O4 Se4 Ti1 Y4 in C2/m, monoclinic, hole transport by HSE06 with spin–orbit coupling → thermoelectric power at 900 K and a carrier density of 1e+18 cm⁻³ 649 μV/K, thermoelectric power at 900 K and a carrier density of 1e+19 cm⁻³ 530 μV/K, thermoelectric power at 900 K and a carrier density of 1e+20 cm⁻³ 336 μV/K, thermoelectric power at 900 K and a carrier density of 1e+21 cm⁻³ 160 μV/K
Bi2 S3 in R-3m, rhombohedral, hole transport by HSE06 with spin–orbit coupling → thermoelectric power at 900 K and a carrier density of 1e+19 cm⁻³ 483 μV/K, thermoelectric power at 900 K and a carrier density of 1e+20 cm⁻³ 345 μV/K, thermoelectric power at 900 K and a carrier density of 1e+21 cm⁻³ 169 μV/K
CaCuScTe2Se in Cmcm, electrons by r2SCAN with spin–orbit coupling (remark: The undoped crystal's own electrons and holes change the coefficient by 10 μV/K or more up to 10¹⁸ per cm³ at 600 K and up to 10¹⁹ at 900 K, and the second set's often at heavier doping and lower temperature too. Those values, of which some even have their sign reversed, hang on the gap, and on giving electrons and holes the same relaxation time. r2SCAN usually makes a gap too narrow. HSE06 gives these bands a gap of 0.84 eV) → thermoelectric power at 900 K and a carrier density of 1e+19 cm⁻³ -243 μV/K, thermoelectric power at 900 K and a carrier density of 1e+20 cm⁻³ -229 μV/K, thermoelectric power at 900 K and a carrier density of 1e+21 cm⁻³ -89 μV/K
Bi2Te3-type In2Te3 in R-3m, rhombohedral, n-type conduction by r2SCAN with spin–orbit coupling (remark: The undoped crystal's own electrons and holes change the coefficient by 10 μV/K or more up to 10²¹ per cm³ at 300 K, up to 10²¹ at 600 K and up to 10²¹ at 900 K, and the second set's often at heavier doping and lower temperature too. Those values, of which some even have their sign reversed, hang on the overlap, and on giving electrons and holes the same relaxation time. r2SCAN can close a real gap. HSE06 gives these bands no gap) → thermoelectric power at 900 K and a carrier density of 1e+18 cm⁻³ 2 μV/K, thermoelectric power at 900 K and a carrier density of 1e+19 cm⁻³ 2 μV/K, thermoelectric power at 900 K and a carrier density of 1e+20 cm⁻³ 1 μV/K, thermoelectric power at 900 K and a carrier density of 1e+21 cm⁻³ -12 μV/K
Ti2GeO6 in Ibam, electrons by HSE06 with spin–orbit coupling → thermoelectric power at 900 K and a carrier density of 1e+18 cm⁻³ -809 μV/K, thermoelectric power at 900 K and a carrier density of 1e+19 cm⁻³ -611 μV/K, thermoelectric power at 900 K and a carrier density of 1e+20 cm⁻³ -414 μV/K, thermoelectric power at 900 K and a carrier density of 1e+21 cm⁻³ -225 μV/K
weberite-type Y3TaO7 in C222_1, orthorhombic, n-type conduction by HSE06 with spin–orbit coupling → thermoelectric power at 900 K and a carrier density of 1e+18 cm⁻³ -737 μV/K, thermoelectric power at 900 K and a carrier density of 1e+19 cm⁻³ -539 μV/K, thermoelectric power at 900 K and a carrier density of 1e+20 cm⁻³ -342 μV/K, thermoelectric power at 900 K and a carrier density of 1e+21 cm⁻³ -155 μV/K
C16H11Cl4CsO6 in P-1, triclinic, hole transport by HSE06 with spin–orbit coupling (remark: The holes are so heavy that they may hop rather than move in bands, which the calculation assumes) → thermoelectric power at 900 K and a carrier density of 1e+18 cm⁻³ 759 μV/K, thermoelectric power at 900 K and a carrier density of 1e+19 cm⁻³ 561 μV/K, thermoelectric power at 900 K and a carrier density of 1e+20 cm⁻³ 362 μV/K, thermoelectric power at 900 K and a carrier density of 1e+21 cm⁻³ 154 μV/K
As1 Ba1 S2 in P2_1/c, monoclinic, hole transport by r2SCAN with spin–orbit coupling → thermoelectric power at 900 K and a carrier density of 1e+18 cm⁻³ 728 μV/K, thermoelectric power at 900 K and a carrier density of 1e+19 cm⁻³ 532 μV/K, thermoelectric power at 900 K and a carrier density of 1e+20 cm⁻³ 333 μV/K, thermoelectric power at 900 K and a carrier density of 1e+21 cm⁻³ 129 μV/K
laurionite-type Pb(OH)I, n-type conduction by HSE06 with spin–orbit coupling → thermoelectric power at 900 K and a carrier density of 1e+18 cm⁻³ -723 μV/K, thermoelectric power at 900 K and a carrier density of 1e+19 cm⁻³ -525 μV/K, thermoelectric power at 900 K and a carrier density of 1e+20 cm⁻³ -328 μV/K, thermoelectric power at 900 K and a carrier density of 1e+21 cm⁻³ -137 μV/K
Bi2 Se7 Sn4 in C2/m, monoclinic, hole transport by r2SCAN with spin–orbit coupling (remark: The undoped crystal's own electrons and holes change the coefficient by 10 μV/K or more up to 10²⁰ per cm³ at 300 K, up to 10²⁰ at 600 K and up to 10²¹ at 900 K, and the second set's often at heavier doping and lower temperature too. Those values, of which some even have their sign reversed, hang on the overlap, and on giving electrons and holes the same relaxation time. r2SCAN can close a real gap. HSE06 gives these bands no gap) → thermoelectric power at 900 K and a carrier density of 1e+18 cm⁻³ -42 μV/K, thermoelectric power at 900 K and a carrier density of 1e+19 cm⁻³ -40 μV/K, thermoelectric power at 900 K and a carrier density of 1e+20 cm⁻³ -25 μV/K, thermoelectric power at 900 K and a carrier density of 1e+21 cm⁻³ 61 μV/K
Na1 S2 Y1 in R-3m, rhombohedral, n-type conduction by r2SCAN with spin–orbit coupling → thermoelectric power at 900 K and a carrier density of 1e+18 cm⁻³ -687 μV/K, thermoelectric power at 900 K and a carrier density of 1e+19 cm⁻³ -489 μV/K, thermoelectric power at 900 K and a carrier density of 1e+20 cm⁻³ -294 μV/K, thermoelectric power at 900 K and a carrier density of 1e+21 cm⁻³ -124 μV/K
Sr2Sn in Pnma, electrons by HSE06 with spin–orbit coupling → thermoelectric power at 900 K and a carrier density of 1e+18 cm⁻³ -288 μV/K, thermoelectric power at 900 K and a carrier density of 1e+19 cm⁻³ -371 μV/K, thermoelectric power at 900 K and a carrier density of 1e+20 cm⁻³ -222 μV/K, thermoelectric power at 900 K and a carrier density of 1e+21 cm⁻³ -102 μV/K
Al1 C2 Ta3 in P6_3/mmc, hexagonal, n-type conduction by r2SCAN with spin–orbit coupling (remark: The undoped crystal's own electrons and holes change the coefficient by 10 μV/K or more up to 10²⁰ per cm³ at 300 K, up to 10²¹ at 600 K and up to 10²¹ at 900 K, and the second set's often at heavier doping and lower temperature too. Those values hang on the overlap, and on giving electrons and holes the same relaxation time. r2SCAN can close a real gap. HSE06 gives these bands no gap) → thermoelectric power at 900 K and a carrier density of 1e+18 cm⁻³ -14 μV/K, thermoelectric power at 900 K and a carrier density of 1e+19 cm⁻³ -15 μV/K, thermoelectric power at 900 K and a carrier density of 1e+20 cm⁻³ -25 μV/K, thermoelectric power at 900 K and a carrier density of 1e+21 cm⁻³ -72 μV/K
C3 Lu2 N6 in R-3c, rhombohedral, n-type conduction by HSE06 with spin–orbit coupling → thermoelectric power at 900 K and a carrier density of 1e+18 cm⁻³ -813 μV/K, thermoelectric power at 900 K and a carrier density of 1e+19 cm⁻³ -615 μV/K, thermoelectric power at 900 K and a carrier density of 1e+20 cm⁻³ -416 μV/K, thermoelectric power at 900 K and a carrier density of 1e+21 cm⁻³ -220 μV/K
α-PbO2-type MgF2, hole transport by r2SCAN with spin–orbit coupling (remark: The holes are so heavy that they may hop rather than move in bands, which the calculation assumes) → thermoelectric power at 900 K and a carrier density of 1e+18 cm⁻³ 955 μV/K, thermoelectric power at 900 K and a carrier density of 1e+19 cm⁻³ 757 μV/K, thermoelectric power at 900 K and a carrier density of 1e+20 cm⁻³ 559 μV/K, thermoelectric power at 900 K and a carrier density of 1e+21 cm⁻³ 361 μV/K
F6 Pd1 Sr1 in R-3, rhombohedral, hole transport by r2SCAN with spin–orbit coupling (remark: The holes are so heavy that they may hop rather than move in bands, which the calculation assumes) → thermoelectric power at 900 K and a carrier density of 1e+18 cm⁻³ 882 μV/K, thermoelectric power at 900 K and a carrier density of 1e+19 cm⁻³ 684 μV/K, thermoelectric power at 900 K and a carrier density of 1e+20 cm⁻³ 485 μV/K, thermoelectric power at 900 K and a carrier density of 1e+21 cm⁻³ 286 μV/K
BaSrF4 in I41/amd, holes by HSE06 with spin–orbit coupling (remark: The holes are so heavy that they may hop rather than move in bands, which the calculation assumes) → thermoelectric power at 900 K and a carrier density of 1e+18 cm⁻³ 907 μV/K, thermoelectric power at 900 K and a carrier density of 1e+19 cm⁻³ 709 μV/K, thermoelectric power at 900 K and a carrier density of 1e+20 cm⁻³ 510 μV/K, thermoelectric power at 900 K and a carrier density of 1e+21 cm⁻³ 312 μV/K
Ba1 Ge2 O5 in Cmce, orthorhombic, hole transport by r2SCAN with spin–orbit coupling → thermoelectric power at 900 K and a carrier density of 1e+18 cm⁻³ 781 μV/K, thermoelectric power at 900 K and a carrier density of 1e+19 cm⁻³ 582 μV/K, thermoelectric power at 900 K and a carrier density of 1e+20 cm⁻³ 384 μV/K, thermoelectric power at 900 K and a carrier density of 1e+21 cm⁻³ 191 μV/K
CuPt-ordered In0.5Ga0.5As, hole transport by r2SCAN with spin–orbit coupling (remark: The undoped crystal's own electrons and holes change the coefficient by 10 μV/K or more up to 10¹⁸ per cm³ at 300 K, up to 10¹⁹ at 600 K and up to 10¹⁹ at 900 K, and the second set's often at heavier doping and lower temperature too. Those values, of which some even have their sign reversed, hang on the gap, and on giving electrons and holes the same relaxation time. r2SCAN usually makes a gap too narrow. HSE06 gives these bands a gap of 0.38 eV) → thermoelectric power at 900 K and a carrier density of 1e+18 cm⁻³ -62 μV/K, thermoelectric power at 900 K and a carrier density of 1e+19 cm⁻³ 102 μV/K, thermoelectric power at 900 K and a carrier density of 1e+20 cm⁻³ 226 μV/K, thermoelectric power at 900 K and a carrier density of 1e+21 cm⁻³ 101 μV/K
Ge2 N3 Na1 in Cmc2_1, orthorhombic, n-type conduction by HSE06 with spin–orbit coupling → thermoelectric power at 900 K and a carrier density of 1e+18 cm⁻³ -476 μV/K, thermoelectric power at 900 K and a carrier density of 1e+19 cm⁻³ -281 μV/K, thermoelectric power at 900 K and a carrier density of 1e+20 cm⁻³ -113 μV/K
Ca1 Lu2 O4 in Fd-3m, cubic, hole transport by HSE06 with spin–orbit coupling → thermoelectric power at 900 K and a carrier density of 1e+18 cm⁻³ 858 μV/K, thermoelectric power at 900 K and a carrier density of 1e+19 cm⁻³ 659 μV/K, thermoelectric power at 900 K and a carrier density of 1e+20 cm⁻³ 461 μV/K, thermoelectric power at 900 K and a carrier density of 1e+21 cm⁻³ 262 μV/K
wurtzite GaN in P6_3mc, hexagonal, hole transport by HSE06 with spin–orbit coupling → thermoelectric power at 900 K and a carrier density of 1e+18 cm⁻³ 762 μV/K, thermoelectric power at 900 K and a carrier density of 1e+19 cm⁻³ 564 μV/K, thermoelectric power at 900 K and a carrier density of 1e+20 cm⁻³ 366 μV/K, thermoelectric power at 900 K and a carrier density of 1e+21 cm⁻³ 179 μV/K
BiScSe3 in P21/m, holes by HSE06 with spin–orbit coupling → thermoelectric power at 900 K and a carrier density of 1e+18 cm⁻³ 426 μV/K, thermoelectric power at 900 K and a carrier density of 1e+19 cm⁻³ 389 μV/K, thermoelectric power at 900 K and a carrier density of 1e+20 cm⁻³ 200 μV/K, thermoelectric power at 900 K and a carrier density of 1e+21 cm⁻³ 71 μV/K
B2 F8 Mg1 in C2/m, monoclinic, hole transport by r2SCAN with spin–orbit coupling (remark: The holes are so heavy that they may hop rather than move in bands, which the calculation assumes) → thermoelectric power at 900 K and a carrier density of 1e+18 cm⁻³ 915 μV/K, thermoelectric power at 900 K and a carrier density of 1e+19 cm⁻³ 717 μV/K, thermoelectric power at 900 K and a carrier density of 1e+20 cm⁻³ 518 μV/K, thermoelectric power at 900 K and a carrier density of 1e+21 cm⁻³ 322 μV/K
C10H18O4Pb in P-1, triclinic, hole transport by HSE06 with spin–orbit coupling → thermoelectric power at 900 K and a carrier density of 1e+18 cm⁻³ 718 μV/K, thermoelectric power at 900 K and a carrier density of 1e+19 cm⁻³ 519 μV/K, thermoelectric power at 900 K and a carrier density of 1e+20 cm⁻³ 320 μV/K, thermoelectric power at 900 K and a carrier density of 1e+21 cm⁻³ 115 μV/K
Ag1 Ca1 F1 Se1 in P4/nmm, tetragonal, hole transport by HSE06 with spin–orbit coupling → thermoelectric power at 900 K and a carrier density of 1e+18 cm⁻³ 745 μV/K, thermoelectric power at 900 K and a carrier density of 1e+19 cm⁻³ 547 μV/K, thermoelectric power at 900 K and a carrier density of 1e+20 cm⁻³ 351 μV/K, thermoelectric power at 900 K and a carrier density of 1e+21 cm⁻³ 166 μV/K
B1 Ca1 N3 Sr2 in P4/mmm, tetragonal, hole transport by HSE06 with spin–orbit coupling → thermoelectric power at 900 K and a carrier density of 1e+18 cm⁻³ 700 μV/K, thermoelectric power at 900 K and a carrier density of 1e+19 cm⁻³ 502 μV/K, thermoelectric power at 900 K and a carrier density of 1e+20 cm⁻³ 304 μV/K, thermoelectric power at 900 K and a carrier density of 1e+21 cm⁻³ 113 μV/K
Ba5 F1 Sb3 in I4/mcm, tetragonal, n-type conduction by HSE06 with spin–orbit coupling → thermoelectric power at 900 K and a carrier density of 1e+18 cm⁻³ -596 μV/K, thermoelectric power at 900 K and a carrier density of 1e+19 cm⁻³ -447 μV/K, thermoelectric power at 900 K and a carrier density of 1e+20 cm⁻³ -258 μV/K, thermoelectric power at 900 K and a carrier density of 1e+21 cm⁻³ -86 μV/K
LaCuSe2 in P21/c, holes by HSE06 with spin–orbit coupling → thermoelectric power at 900 K and a carrier density of 1e+18 cm⁻³ 587 μV/K, thermoelectric power at 900 K and a carrier density of 1e+19 cm⁻³ 391 μV/K, thermoelectric power at 900 K and a carrier density of 1e+20 cm⁻³ 215 μV/K, thermoelectric power at 900 K and a carrier density of 1e+21 cm⁻³ 98 μV/K
PbTa2V2O11 in R-3m, electrons by r2SCAN with spin–orbit coupling → thermoelectric power at 900 K and a carrier density of 1e+18 cm⁻³ -730 μV/K, thermoelectric power at 900 K and a carrier density of 1e+19 cm⁻³ -532 μV/K, thermoelectric power at 900 K and a carrier density of 1e+20 cm⁻³ -338 μV/K, thermoelectric power at 900 K and a carrier density of 1e+21 cm⁻³ -165 μV/K
Ag2BeSiSe4 in I-4, holes by r2SCAN with spin–orbit coupling → thermoelectric power at 900 K and a carrier density of 1e+18 cm⁻³ 792 μV/K, thermoelectric power at 900 K and a carrier density of 1e+19 cm⁻³ 593 μV/K, thermoelectric power at 900 K and a carrier density of 1e+20 cm⁻³ 395 μV/K, thermoelectric power at 900 K and a carrier density of 1e+21 cm⁻³ 199 μV/K
Cu2C3N3H3I2 in Cmc2_1, orthorhombic, n-type conduction by r2SCAN with spin–orbit coupling (remark: The undoped crystal's own electrons and holes change the coefficient by 10 μV/K or more up to 10¹⁹ per cm³ at 900 K, and the second set's often at heavier doping and lower temperature too. Those values, of which some even have their sign reversed, hang on the gap, and on giving electrons and holes the same relaxation time. r2SCAN usually makes a gap too narrow. HSE06 gives these bands a gap of 2.00 eV) → thermoelectric power at 900 K and a carrier density of 1e+18 cm⁻³ 125 μV/K, thermoelectric power at 900 K and a carrier density of 1e+19 cm⁻³ -492 μV/K, thermoelectric power at 900 K and a carrier density of 1e+20 cm⁻³ -367 μV/K, thermoelectric power at 900 K and a carrier density of 1e+21 cm⁻³ -170 μV/K